| Compound | Symmetry | Method | Remark | Result |
|---|---|---|---|---|
| HgCdSe2 | P3m1 | r²SCAN+SOC | The undoped crystal's own electrons and holes change the coefficient by 10 μV/K or more up to 10¹⁹ per cm³ at 300 K, up to 10¹⁹ at 600 K and up to 10²⁰ at 900 K, and the second set's often at heavier doping and lower temperature too. Those values, of which some even have their sign reversed, hang on the gap, and on giving electrons and holes the same relaxation time. r2SCAN usually makes a gap too narrow. HSE06 gives these bands a gap of 0.47 eV | intrinsic Seebeck coefficient along the a axis at 300 K -115 μV K⁻¹; intrinsic Seebeck coefficient along the a axis at 600 K -96 μV K⁻¹; intrinsic Seebeck coefficient along the a axis at 900 K -86 μV K⁻¹; intrinsic c-axis thermopower at 300 K -124 μV K⁻¹; intrinsic c-axis thermopower at 600 K -109 μV K⁻¹; intrinsic c-axis thermopower at 900 K -102 μV K⁻¹ |
| ordered W0.25Mo0.75Te0.5S1.5 | P-6m2, #187 | r²SCAN+SOC | The undoped crystal's own electrons and holes change the coefficient by 10 μV/K or more up to 10²⁰ per cm³ at 300 K, up to 10²⁰ at 600 K and up to 10²¹ at 900 K, and the second set's often at heavier doping and lower temperature too. Those values, of which some even have their sign reversed, hang on the overlap, and on giving electrons and holes the same relaxation time. r2SCAN can close a real gap | thermoelectric power of the undoped crystal at 300 K 20 μV K⁻¹; thermoelectric power of the undoped crystal at 600 K 10 μV K⁻¹; thermoelectric power of the undoped crystal at 900 K -1 μV K⁻¹ |
| S3 Sb1 Sc1 | P21/m, #11 | r²SCAN+SOC | The undoped crystal's own electrons and holes change the coefficient by 10 μV/K or more up to 10¹⁸ per cm³ at 900 K, and the second set's often at heavier doping and lower temperature too. Those values hang on the gap, and on giving electrons and holes the same relaxation time. r2SCAN usually makes a gap too narrow. HSE06 gives these bands a gap of 1.31 eV | intrinsic Seebeck coefficient along the direction of highest electrical conductivity at 600 K -431 μV K⁻¹; intrinsic Seebeck coefficient along the direction of highest electrical conductivity at 900 K -264 μV K⁻¹; undoped Seebeck coefficient along the second-best conducting direction at 600 K 538 μV K⁻¹; undoped Seebeck coefficient along the second-best conducting direction at 900 K 395 μV K⁻¹; S (undoped, third-best conducting axis, 600 K) 644 μV K⁻¹; S (undoped, third-best conducting axis, 900 K) 466 μV K⁻¹ |
| Ga1 P1 Pt5 | P4/mmm, #123 | HSE06+SOC | - | thermoelectric power of the undoped crystal at 300 K 1 μV K⁻¹; thermoelectric power of the undoped crystal at 600 K 2 μV K⁻¹; thermoelectric power of the undoped crystal at 900 K 2 μV K⁻¹ |
| Ru3 Sn2 Ta2 | R3m, #160 | HSE06+SOC | - | thermoelectric power of the undoped crystal at 600 K -231 μV K⁻¹; thermoelectric power of the undoped crystal at 900 K -81 μV K⁻¹ |
| Ba2 Bi2 O2 S3 | C2/m, #12 | HSE06+SOC | - | intrinsic Seebeck coefficient along the direction of highest electrical conductivity at 900 K -563 μV K⁻¹; undoped Seebeck coefficient along the second-best conducting direction at 900 K 1132 μV K⁻¹; S (undoped, third-best conducting axis, 900 K) 1042 μV K⁻¹ |
| Ag2 Hg1 S1 Se3 Si1 | Cm, #8 | HSE06+SOC | - | thermoelectric power of the undoped crystal at 600 K -659 μV K⁻¹; thermoelectric power of the undoped crystal at 900 K -454 μV K⁻¹ |
| Na1 Nb1 S2 | P63/mmc, #194 | HSE06+SOC | - | thermoelectric power of the undoped crystal at 600 K -88 μV K⁻¹ |
| O3 Rh2 | Pbcn, #60 | r²SCAN+SOC | The undoped crystal's own electrons and holes change the coefficient by 10 μV/K or more up to 10¹⁸ per cm³ at 600 K and up to 10¹⁹ at 900 K, and the second set's often at heavier doping and lower temperature too. Those values, of which some even have their sign reversed, hang on the gap, and on giving electrons and holes the same relaxation time. r2SCAN usually makes a gap too narrow. HSE06 gives these bands a gap of 2.53 eV | intrinsic Seebeck coefficient along the a axis at 600 K -719 μV K⁻¹; intrinsic Seebeck coefficient along the a axis at 900 K -532 μV K⁻¹; intrinsic b-axis thermopower at 600 K -363 μV K⁻¹; intrinsic b-axis thermopower at 900 K -334 μV K⁻¹; intrinsic c-axis thermopower at 600 K -161 μV K⁻¹; intrinsic c-axis thermopower at 900 K -149 μV K⁻¹ |
| In1 Te1 | R-3m, #166 | HSE06+SOC | - | intrinsic Seebeck coefficient along the a axis at 600 K -467 μV K⁻¹; intrinsic Seebeck coefficient along the a axis at 900 K -349 μV K⁻¹; intrinsic c-axis thermopower at 600 K 235 μV K⁻¹; intrinsic c-axis thermopower at 900 K 132 μV K⁻¹ |
| Hf1 Pt1 Si1 | Pnma, #62 | r²SCAN+SOC | The undoped crystal's own electrons and holes change the coefficient by 10 μV/K or more up to 10²⁰ per cm³ at 300 K, up to 10²¹ at 600 K and up to 10²¹ at 900 K, and the second set's often at heavier doping and lower temperature too. Those values, of which some even have their sign reversed, hang on the overlap, and on giving electrons and holes the same relaxation time. HSE06 gives these bands no gap | intrinsic Seebeck coefficient along the a axis at 300 K 34 μV K⁻¹; intrinsic Seebeck coefficient along the a axis at 600 K 55 μV K⁻¹; intrinsic Seebeck coefficient along the a axis at 900 K 38 μV K⁻¹; intrinsic b-axis thermopower at 300 K -23 μV K⁻¹; intrinsic b-axis thermopower at 600 K -32 μV K⁻¹; intrinsic b-axis thermopower at 900 K -33 μV K⁻¹ |
| O1 Si1 Sr3 | Pnma, #62 | HSE06+SOC | - | intrinsic Seebeck coefficient along the a axis at 600 K 66 μV K⁻¹; intrinsic Seebeck coefficient along the a axis at 900 K 24 μV K⁻¹; intrinsic b-axis thermopower at 600 K -121 μV K⁻¹; intrinsic b-axis thermopower at 900 K -61 μV K⁻¹; intrinsic c-axis thermopower at 600 K 89 μV K⁻¹; intrinsic c-axis thermopower at 900 K 36 μV K⁻¹ |